BaVAs$_{2}$O$_{8}$ (space group C2/m, monoclinic), under biaxial strain of +1% in the (001) plane, other dimensions fixed by r²SCAN => maximum atom-resolved spin moment 0.993 Bohr magnetons, E$_{strained}$ − E$_{unstrained}$ 1.239 meV per atom, average of the two in-plane principal stresses (tension taken as positive) 1.774 GPa
RaCrS$_{2}$ (space group P4/nmm, tetragonal), AFM stacking of FM (110) layers by LDA => maximum atom-resolved spin moment 3.196 Bohr magnetons
Mg$_{3}$MnO$_{4}$ (space group Pmmm, orthorhombic), -1.6% biaxial strain parallel to (010) by r²SCAN => maximum atom-resolved spin moment 4.297 Bohr magnetons, orbital magnetic moment μ$_{L}$ of the most magnetic species 0.002 Bohr magnetons, E$_{strained}$ − E$_{unstrained}$ 5.073 meV per atom, average of the two in-plane principal stresses (tension taken as positive) -5.437 GPa
Cr$_{2}$P$_{2}$O$_{7}$ (space group P2$_{1}$/c, monoclinic), constrained to the Co$_{2}$P$_{2}$O$_{7}$ lattice by r²SCAN => maximum atom-resolved spin moment 3.738 Bohr magnetons
Tl2CuMnCl6 (space group C2/m), spins parallel by PBEsol => maximum atom-resolved spin moment 3.747 Bohr magnetons
AgCrP$_{2}$S$_{6}$ (space group P2/c, monoclinic) by r2SCAN+rVV10 (remark: not the ground state) => maximum atom-resolved spin moment 3.024 Bohr magnetons
VMo$_{2}$Se$_{2}$Te$_{4}$ (space group P3m1, trigonal) by HSE06 => maximum atom-resolved spin moment 1.501 Bohr magnetons
Sr$_{2}$VO$_{3}$ (space group C2/m, monoclinic) by AM05 => maximum atom-resolved spin moment 2.331 Bohr magnetons
scheelite ErVO$_{4}$, (001) face, thickness t = 5.5 Å by PBEsol => maximum atom-resolved spin moment 2.853 Bohr magnetons
HfV$_{2}$O$_{6}$ (space group C2/m, monoclinic), (110) face, thickness t = 9.7 Å by r²SCAN => maximum atom-resolved spin moment 0.811 Bohr magnetons
Ca$_{2}$FeO$_{3}$ (space group Immm, orthorhombic) by PBEsol (remark: doubtful) => maximum atom-resolved spin moment 2.262 Bohr magnetons
CsTbS$_{2}$ (space group R$\bar{3}$m, rhombohedral) by PBEsol => maximum atom-resolved spin moment 5.772 Bohr magnetons
Gd$_{2}$CN$_{2}$O$_{2}$ (space group P$\bar{3}$m1, trigonal) by HSE06 => maximum atom-resolved spin moment 6.856 Bohr magnetons
NiSnO3 (space group R-3), -0.75% uniaxial strain along [11-20] by PBEsol => maximum atom-resolved spin moment 1.568 Bohr magnetons, E$_{strained}$ − E$_{unstrained}$ 0.391 meV per atom, tension-positive uniaxial stress -1.506 GPa
4Hb-TaSe2 (space group P63/mmc), Ni substituting for Ta (site 2 of 2), 1 in 12 by r²SCAN => maximum atom-resolved spin moment 1.070 Bohr magnetons
FePd$_{2}$Cu (space group I4/mmm, tetragonal), up-up-down-down spin configuration by HSE06 => maximum atom-resolved spin moment 3.620 Bohr magnetons, energy relative to the FM-initialized state 60.61 meV per Fe atom